Simulation summary

Task: estimate the DFT-r2SCAN result for LiV2B6 in P6/mmm.
Answer: absorption cross section per unit volume of a small sphere in water from 400 to 700 nm 20 μm²/μm³ and absorption cross section per unit volume of a small sphere in water from 700 to 1350 nm 4.1 μm²/μm³

Q: What does GW (G0W0@r2SCAN) give for MgNi4O8 in No. 166?
A: The quasiparticle weight at the valence band maximum is 0.56 and the QP renormalization factor Z_CBM is 0.66.

Task: estimate the DFT-r2SCAN result for Ba2Pd2Ag in No. 71.
Answer: imaginary part of the interband dielectric function at 3 eV 8.8 and imaginary part of the interband dielectric function at 5 eV 4.6

Task: estimate the DFT-r2SCAN result for BaCaTiO4 in No. 11.
Answer: electron effective mass along [010] 0.54 m0, effective electron mass in the c direction 0.78 m0 and electron effective mass m* parallel to the reciprocal axis a* 0.92 m0

Q: What does DFT-r2SCAN give for Ta2Rh2InSb in No. 122?
A: The m*_DOS (electrons) is 0.53 m0, the effective conduction band density of states (300 K) is 9.6e+18 per cm³, the energy separation between the two lowest conduction bands is 0.00 eV, the hole mass is 0.52 m0, the hole density-of-states effective mass is 1.1 m0 and the hole effective density of states (Nv) at 300 K is 2.7e+19 per cm³.

Task: estimate the r2SCAN+U result for Pb2Mn2CrO9 in No. 2.
Answer: EFG Vzz (Cr) -1.60 ×10²¹ V/m², asymmetry parameter η of the Cr EFG tensor 0.75, magnitude of CQ(Cr) 5.79 MHz and highest ν_NQR(Cr) 3.16 MHz

Task: estimate the DFT-r2SCAN result for Li2AcPuF8 in No. 82.
Answer: net magnetization 0.4 μB per atom

Q: What does DFT-r2SCAN give for CoNi2OsIr2Pt4 in P4/mmm?
A: The calculated density is 18.55 g/cc, the cohesive energy per atom is 5.99 eV/atom and the D(EF) is 0.96 per eV per atom.

Q: What does DFT-r2SCAN give for Ba3Zn2Al4 in No. 187?
A: The calculated band-gap energy is 0.0 eV.

Q: What does DFT-r2SCAN give for Cd5MgSSe5 in No. 156?
A: The strong-absorption onset (α = 10 μm⁻¹) is 3.024 eV, the reflectance (589 nm) is 20.02 %, the index of refraction n for 589 nm light is 2.600, the k (589 nm) is 0.206, the index of refraction n for 193 nm light is 2.540 and the k (193 nm) is 1.670.

Task: estimate the DFT-r2SCAN result for V3Rh in Pm-3n.
Answer: maximum phonon frequency 339 cm⁻¹, ⟨ωph⟩ 219 cm⁻¹, equivalent Debye temperature for the first phonon frequency moment 420 K, width of the largest phonon bandgap 0 cm⁻¹, ZPE 40.7 meV per atom and cv at 298 K 0.354 J g⁻¹ K⁻¹

Task: estimate the DFT-HSE06 result for YLaAl2Si2 in No. 164.
Answer: min. optical phonon freq. at Γ (imag. as negative) 111.3 cm⁻¹

Q: What does DFT-r2SCAN give for SrLu2S4 in No. 62?
A: The mean Sr Bader volume is 18.6 Å³, the mean Lu Bader volume is 13.8 Å³ and the mean S Bader volume is 29.5 Å³.

Task: estimate the DFT-r2SCAN result for Mg3Ir2Ag in No. 123.
Answer: average volume per atom 16 Å³/atom

Task: estimate the DFT-r2SCAN result for AgHg2GaS4 in No. 121 (at T = 300 K).
Answer: frequency at which the normalised accumulated lattice thermal conductivity reaches 50% 29 cm⁻¹ and frequency at which the normalised accumulated lattice thermal conductivity reaches 90% 216 cm⁻¹

Task: estimate the r2SCAN+rVV10 result for YBi2SbTe6 in No. 14.
Answer: calculated density 6.67 g/cc, ΔE vs. competing phases 11 meV per atom and cohesive energy per atom 3.30 eV/atom

Q: What does r2SCAN+rVV10 give for Pa2SnS6 in No. 15?
A: The elastic stiffness constant C44 is 8.9 GPa, the elastic stiffness constant C55 is 10.6 GPa, the elastic stiffness constant C66 is 17.2 GPa, the elastic stiffness constant C15 is -2.4 GPa, the elastic stiffness constant C25 is -15.9 GPa and the elastic stiffness constant C35 is -14.9 GPa.

Task: estimate the DFT-PBEsol result for CdMg3Zn4Se8 in No. 156.
Answer: hole eff. mass (directional harmonic avg.) 0.421 m0

Task: estimate the DFT-r2SCAN result for CaMg4Pt2 in No. 136.
Answer: absorption cross section per unit volume of a small sphere in water from 400 to 700 nm 25 μm²/μm³ and absorption cross section per unit volume of a small sphere in water from 700 to 1350 nm 4.2 μm²/μm³

Q: What does DFT-r2SCAN give for TiTa8Nb2 in No. 12?
A: The density of states at the Fermi level is 1.35 per eV per atom.

Task: estimate the r2SCAN+rVV10 with HSE06 band edges result for the point defect Rb_Dy in RbDyS2 in No. 166 (at the defect's most favorable μ limit) (remark: further charges may be stable).
Answer: formation energy at the VBM for charge state -1 3.51 eV and formation energy at the VBM for charge state -2 4.53 eV

Q: What does r2SCAN+rVV10 give for Y2TeSe in No. 160?
A: The calculated density is 6.08 g/cc, the ΔE vs. competing phases is 15 meV per atom, the cohesive energy per atom is 5.31 eV/atom and the D(EF) is 0.10 per eV per atom.

Task: estimate the WC result for the (110) surface of Sc2HfGa in P4/mmm (9.0 Å film) (remark: doubtful: it includes the strain energy of another functional's geometry).
Answer: surface energy γ 1.4 J m⁻²

Q: What does r2SCAN+U give for YCoTeO6 in No. 163?
A: The Fröhlich polaron constant α of conduction electrons is 5.50, the binding energy of the electron polaron is 359 meV, the Fröhlich polaron coupling constant for holes is 5.95 and the average energy of the polar longitudinal-optic modes is 60 meV.